DFT results

Formula	Symmetry	Method	Result
Li3CoBr2Cl3	C2/m	r2SCAN+rVV10	volume of the unit cell (Z = 4) 697.3 Å³; volume per atom 19.37 Å³
B2 ZrRu	Pm-3m	PET-OMat-S (machine-learned potential)	cell volume V 34.99 Å³; number of formula units Z 1
MoN6Nb3Ti2	Cm, No. 8	GGA-PBE	conventional cell volume (Z = 2) 247.5 Å³
HfMoO8W	P3m1, No. 156	r2SCAN+D3(BJ)	volume of the unit cell 174.7 Å³; number of atoms in the cell 11
AlPd5Zn4	P4/mmm, No. 123	PET-OMAD-S (machine-learned potential)	conventional cell volume 137.5 Å³; number of formula units Z 1
N2NbV	Cmc21, No. 36	GGA-PBEsol	unit cell volume 153.3 Å³; number of formula units Z 4
CuAgCdSnSTe3	P1	r²SCAN	conventional cell volume 235.6 Å³; number of formula units Z 1
La7Ag	Fm-3m	r²SCAN	volume of the unit cell (Z = 4) 1074 Å³
AsCuGa2Se2	I-4m2, No. 119	r²SCAN	cell volume V (12 atoms) 265.8 Å³
AgHgF4	I4/mcm	r²SCAN	unit cell volume 337.0 Å³; number of atoms in the cell 24
La5Sn3	P63/mcm, No. 193	r²SCAN	volume of the unit cell 555.4 Å³; number of atoms in the cell 16; volume per atom 34.71 Å³
IrO4Ti	Cmmm, No. 65	GGA-PBE	unit cell volume 130.9 Å³; number of formula units Z 2
HfLiNbO6Sr	F-43m, No. 216	HSE	conventional cell volume 517.1 Å³; number of formula units Z 4
Ca3Cl2Cu2O4	I4/mmm, No. 139	PET-OMat-S (machine-learned potential)	unit cell volume (22 atoms) 327.3 Å³
Fe2GaSi	P4/mmm, No. 123	r²SCAN	unit cell volume 43.48 Å³; number of formula units Z 1
CoFO3Sr2	P4/nmm, No. 129	GGA-PBE	volume of the conventional unit cell 194.3 Å³; number of formula units Z 2
S5Se3Sn2WZr	P1, No. 1	GGA-PBEsol	unit cell volume (12 atoms) 287.8 Å³
AgO8TlW2	P-1, No. 2	r²SCAN	unit cell volume (12 atoms) 156.7 Å³; volume per atom 13.06 Å³
Co2Fe3Lu	P6/mmm, No. 191	GGA-PBE	cell volume 84.36 Å³; number of formula units Z 1
Au2BiSbSr2	P-4m2, No. 115	MACE-MPA-0 (machine-learned potential)	cell volume V 181.2 Å³; number of atoms in the cell 6; volume per atom 30.20 Å³
InOScSe2	P4/nmm, No. 129	HSE	cell volume 207.0 Å³; number of atoms in the cell 10
Al	Fm-3m	EAM (force field)	unit cell volume (4 atoms) 66.44 Å³; volume per atom 16.61 Å³
defect chalcopyrite CdGa2Se4	I-4	GGA-PBE	cell volume V 378.5 Å³; number of formula units Z 2
BaClP	I4mm, No. 107	GGA-PBEsol	volume of the unit cell (Z = 2) 181.6 Å³
B11Ba4FO20	Cmc21, No. 36	MS2	unit-cell volume (144 atoms) 1745 Å³; volume per atom 12.12 Å³
cubic perovskite potassium trifluoronickelate	-	SevenNet-l3i5 (machine-learned potential)	unit cell volume (Z = 1) 67.63 Å³
CeNiSiH2	P63/mmc	r²SCAN	unit cell volume 116.2 Å³; number of formula units Z 2
CCuNO	P63mc, No. 186	SevenNet-0 (machine-learned potential)	cell volume V (Z = 2) 106.7 Å³
Pb2TeSe	P4/mmm	GGA-PBEsol	unit cell volume 124.0 Å³; number of atoms in the cell 4
NiSbS2Te2	P-6m2	PET-OMat-S (machine-learned potential)	unit cell volume (Z = 1) 152.3 Å³
CMoN3Ta3	Pmm2, No. 25	r2SCAN+rVV10	volume of the unit cell (8 atoms) 85.04 Å³; volume per atom 10.63 Å³
Ti5Si	Cmmm	r²SCAN	volume of the conventional unit cell 194.0 Å³; number of formula units Z 2; volume per atom 16.16 Å³